Calculated properties

Compound & Symmetry & Theory & Remark & Result \\
\hline
TiSb$_{2}$ & I4/mcm, #140 & r2SCAN + SOC & The undoped crystal's own electrons and holes change the coefficient by 10 μV/K or more up to 10²¹ per cm³ at 300 K, up to 10²¹ at 600 K and up to 10²¹ at 900 K, and the second set's often at heavier doping and lower temperature too. Those values, of which some even have their sign reversed, hang on the overlap, and on giving electrons and holes the same relaxation time. HSE06 gives these bands no gap & thermoelectric power of the undoped crystal parallel to the a axis at 300 K -10 μV/K; thermoelectric power of the undoped crystal parallel to the a axis at 600 K -14 μV/K; thermoelectric power of the undoped crystal parallel to the a axis at 900 K -9 μV/K; thermopower S (undoped, c direction, 300 K) -41 μV/K; thermopower S (undoped, c direction, 600 K) -49 μV/K; thermopower S (undoped, c direction, 900 K) -23 μV/K \\
ZrSe$_{2}$ & R$\bar{3}$m, #166 & HSE06 + SOC & - & thermoelectric power of the undoped crystal parallel to the a axis at 600 K 17 μV/K; thermoelectric power of the undoped crystal parallel to the a axis at 900 K -40 μV/K; thermopower S (undoped, c direction, 600 K) -202 μV/K; thermopower S (undoped, c direction, 900 K) -65 μV/K \\
tetragonal In$_{2}$S$_{3}$ & - & r2SCAN + SOC & - & Seebeck coefficient at zero doping and T = 900 K -667 μV/K \\
LaAg2BiS4 & P2/m & r2SCAN + SOC & The undoped crystal's own electrons and holes change the coefficient by 10 μV/K or more up to 10¹⁹ per cm³ at 900 K, and the second set's often at heavier doping and lower temperature too. Those values hang on the gap, and on giving electrons and holes the same relaxation time. r2SCAN usually makes a gap too narrow. HSE06 gives these bands a gap of 1.05 eV & undoped Seebeck coefficient along the best-conducting direction at 600 K -204 μV/K; undoped Seebeck coefficient along the best-conducting direction at 900 K -164 μV/K; undoped Seebeck coefficient along the second-best conducting direction at 600 K 327 μV/K; undoped Seebeck coefficient along the second-best conducting direction at 900 K 237 μV/K; intrinsic thermopower along the third most conductive direction at 600 K 351 μV/K; intrinsic thermopower along the third most conductive direction at 900 K 246 μV/K \\
Cu$_{2}$ZnIn$_{2}$S$_{5}$ & Cm, #8 & HSE06 + SOC & - & Seebeck coefficient at zero doping and T = 600 K -598 μV/K; Seebeck coefficient at zero doping and T = 900 K -418 μV/K \\
CaIrIn$_{4}$ & Pmma, #51 & HSE06 + SOC & - & Seebeck coefficient at zero doping and T = 300 K 1 μV/K; Seebeck coefficient at zero doping and T = 600 K 2 μV/K; Seebeck coefficient at zero doping and T = 900 K 3 μV/K \\
TlBSe3 & Cc & HSE06 + SOC & - & Seebeck coefficient at zero doping and T = 900 K -450 μV/K \\
BaMg$_{5}$Sb$_{4}$ & P$\bar{3}$m1, #164 & r2SCAN + SOC & The undoped crystal's own electrons and holes change the coefficient by 10 μV/K or more up to 10¹⁸ per cm³ at 600 K and up to 10¹⁹ at 900 K, and the second set's often at heavier doping and lower temperature too. Those values, of which some even have their sign reversed, hang on the gap, and on giving electrons and holes the same relaxation time. r2SCAN usually makes a gap too narrow. HSE06 gives these bands a gap of 0.65 eV & thermoelectric power of the undoped crystal parallel to the a axis at 300 K -602 μV/K; thermoelectric power of the undoped crystal parallel to the a axis at 600 K -388 μV/K; thermoelectric power of the undoped crystal parallel to the a axis at 900 K -300 μV/K; thermopower S (undoped, c direction, 300 K) 664 μV/K; thermopower S (undoped, c direction, 600 K) 282 μV/K; thermopower S (undoped, c direction, 900 K) 144 μV/K \\
AgAl3As2Se2 & P-4m2 & r2SCAN + SOC & - & Seebeck coefficient at zero doping and T = 900 K -640 μV/K \\
Sc$_{2}$Te$_{3}$ & P$\bar{3}$1c, #163 & HSE06 + SOC & - & thermoelectric power of the undoped crystal parallel to the a axis at 300 K 466 μV/K; thermoelectric power of the undoped crystal parallel to the a axis at 600 K 248 μV/K; thermoelectric power of the undoped crystal parallel to the a axis at 900 K 184 μV/K; thermopower S (undoped, c direction, 600 K) 446 μV/K; thermopower S (undoped, c direction, 900 K) 309 μV/K \\
BeZnSn$_{2}$As$_{4}$ & I$\bar{4}$2m, #121 & HSE06 + SOC & - & Seebeck coefficient at zero doping and T = 600 K -328 μV/K; Seebeck coefficient at zero doping and T = 900 K -248 μV/K \\
Cd$_{4}$BeTe$_{5}$ & I$\bar{4}$, #82 & r2SCAN + SOC & - & Seebeck coefficient at zero doping and T = 900 K -474 μV/K \\
CuGaTeSe & I2$_{1}$2$_{1}$2$_{1}$, #24 & r2SCAN + SOC & The undoped crystal's own electrons and holes change the coefficient by 10 μV/K or more up to 10¹⁸ per cm³ at 600 K and up to 10¹⁹ at 900 K, and the second set's often at heavier doping and lower temperature too. Those values, of which some even have their sign reversed, hang on the gap, and on giving electrons and holes the same relaxation time. r2SCAN usually makes a gap too narrow. HSE06 gives these bands a gap of 1.09 eV & thermopower S (undoped, c direction, 300 K) -587 μV/K; thermopower S (undoped, c direction, 600 K) -284 μV/K; thermopower S (undoped, c direction, 900 K) -194 μV/K \\
LaPdScSe$_{3}$ & P2$_{1}$/m, #11 & HSE06 + SOC & - & Seebeck coefficient at zero doping and T = 300 K -61 μV/K; Seebeck coefficient at zero doping and T = 600 K -61 μV/K; Seebeck coefficient at zero doping and T = 900 K -68 μV/K \\
BiMgO$_{3}$ & Pnma, #62 & r2SCAN + SOC & The undoped crystal's own electrons and holes change the coefficient by 10 μV/K or more up to 10²¹ per cm³ at 300 K, up to 10²¹ at 600 K and up to 10²¹ at 900 K, and the second set's often at heavier doping and lower temperature too. Those values hang on the overlap, and on giving electrons and holes the same relaxation time. r2SCAN can close a real gap. HSE06 gives these bands no gap & thermopower S (undoped, c direction, 300 K) -92 μV/K; thermopower S (undoped, c direction, 600 K) -80 μV/K; thermopower S (undoped, c direction, 900 K) -56 μV/K \\
Bi$_{2}$Ge$_{2}$Te$_{5}$ & R3m, #160 & HSE06 + SOC & - & Seebeck coefficient at zero doping and T = 300 K 50 μV/K; Seebeck coefficient at zero doping and T = 600 K 7 μV/K; Seebeck coefficient at zero doping and T = 900 K -19 μV/K \\
Cu$_{2}$BeSnTe$_{4}$ & I$\bar{4}$, #82 & r2SCAN + SOC & The undoped crystal's own electrons and holes change the coefficient by 10 μV/K or more up to 10¹⁸ per cm³ at 300 K, up to 10¹⁹ at 600 K and up to 10²⁰ at 900 K, and the second set's often at heavier doping and lower temperature too. Those values, of which some even have their sign reversed, hang on the gap, and on giving electrons and holes the same relaxation time. r2SCAN usually makes a gap too narrow. HSE06 gives these bands a gap of 0.57 eV & Seebeck coefficient at zero doping and T = 300 K -83 μV/K; Seebeck coefficient at zero doping and T = 600 K -53 μV/K; Seebeck coefficient at zero doping and T = 900 K -28 μV/K \\
YSc$_{3}$S$_{6}$ & P2$_{1}$/m, #11 & HSE06 + SOC & - & Seebeck coefficient at zero doping and T = 900 K 27 μV/K \\
TeSe & P1, #1 & r2SCAN + SOC & The undoped crystal's own electrons and holes change the coefficient by 10 μV/K or more up to 10¹⁸ per cm³ at 600 K and up to 10¹⁹ at 900 K, and the second set's often at heavier doping and lower temperature too. Those values hang on the gap, and on giving electrons and holes the same relaxation time. r2SCAN usually makes a gap too narrow. HSE06 gives these bands a gap of 0.86 eV & intrinsic thermopower along the third most conductive direction at 300 K -375 μV/K \\
CaSn$_{2}$Se$_{3}$ & Immm, #71 & HSE06 + SOC & - & Seebeck coefficient at zero doping and T = 600 K 52 μV/K; Seebeck coefficient at zero doping and T = 900 K 31 μV/K \\
PdSe2 & C2/c & HSE06 + SOC & - & undoped Seebeck coefficient along the best-conducting direction at 600 K -395 μV/K; undoped Seebeck coefficient along the best-conducting direction at 900 K -281 μV/K; undoped Seebeck coefficient along the second-best conducting direction at 600 K -9 μV/K; undoped Seebeck coefficient along the second-best conducting direction at 900 K -11 μV/K; intrinsic thermopower along the third most conductive direction at 600 K -130 μV/K; intrinsic thermopower along the third most conductive direction at 900 K -117 μV/K \\
CaAs & P-62m & r2SCAN + SOC & The undoped crystal's own electrons and holes change the coefficient by 10 μV/K or more up to 10¹⁹ per cm³ at 300 K, up to 10²⁰ at 600 K and up to 10²⁰ at 900 K, and the second set's often at heavier doping and lower temperature too. Those values, of which some even have their sign reversed, hang on the gap, and on giving electrons and holes the same relaxation time. r2SCAN can close a real gap. HSE06 gives these bands a gap of 0.27 eV & Seebeck coefficient at zero doping and T = 300 K -136 μV/K; Seebeck coefficient at zero doping and T = 600 K -143 μV/K; Seebeck coefficient at zero doping and T = 900 K -142 μV/K \\
Bi2Te2S & P21/m & HSE06 + SOC & - & Seebeck coefficient at zero doping and T = 300 K -266 μV/K; Seebeck coefficient at zero doping and T = 600 K -194 μV/K; Seebeck coefficient at zero doping and T = 900 K -175 μV/K \\
Ag2In2GeSe6 & Cc & r2SCAN + SOC & The undoped crystal's own electrons and holes change the coefficient by 10 μV/K or more up to 10¹⁹ per cm³ at 900 K, and the second set's often at heavier doping and lower temperature too. Those values, of which some even have their sign reversed, hang on the gap, and on giving electrons and holes the same relaxation time. r2SCAN usually makes a gap too narrow. HSE06 gives these bands a gap of 1.34 eV & Seebeck coefficient at zero doping and T = 600 K -558 μV/K; Seebeck coefficient at zero doping and T = 900 K -399 μV/K \\